Al₄Mo₂Sc (I4/mmm) by PBEsol -> volume of the unit cell 228.1 Å³, number of formula units Z 2, volume per atom 16.30 Å³
CaGa₂ (P6/mmm) by PET-OMat-S (machine-learned potential) (remark: doubtful: it relaxed to a cell whose proportions differ from the given one's by over 8%) -> volume of the unit cell 71.12 Å³, number of atoms in the cell 3
Cu2Co3In3 (P-62m) by PET-OMat-S (machine-learned potential) -> volume of the unit cell (8 atoms) 127.5 Å³
zircon-type DyO₄V by r2SCAN -> volume of the unit cell 318.0 Å³, number of atoms in the cell 24, volume per atom 13.25 Å³
Li₇NaO₄ (Cm) by rev-vdW-DF2 -> volume of the unit cell 219.0 Å³, number of formula units Z 2
Hg₂Mg₂S₅Zn (Cm) by PET-OMat-S (machine-learned potential) -> volume of the unit cell (20 atoms) 477.7 Å³
Hf3Pb2CN (P21/m) by r2SCAN -> volume of the unit cell (14 atoms) 267.1 Å³
Ga₃La₂Pd₅ (Ibam) by r2SCAN -> volume of the unit cell (Z = 4) 774.8 Å³
GdNaTe₂ (R3̄m) by r2SCAN -> volume of the unit cell (hexagonal axes, Z = 3) 387.8 Å³, volume per atom 32.32 Å³
B₉In₄N₁₃ (P3̄m1) by r2SCAN -> volume of the unit cell 622.4 Å³, number of atoms in the cell 52
BiGeS₄Sb (R3m) by LDA -> volume of the unit cell (hexagonal axes) 472.4 Å³, number of atoms in the cell 21, volume per atom 22.50 Å³
Cd₅La₂Zn₃ (C2) by r2SCAN -> volume of the unit cell (20 atoms) 466.6 Å³, volume per atom 23.33 Å³